{"compound": "Zn₂AgRu", "space_group": "P4/mmm", "method": "r²SCAN", "ρλ along the worst axis [×10⁻¹⁶ Ω m²]": 20.8}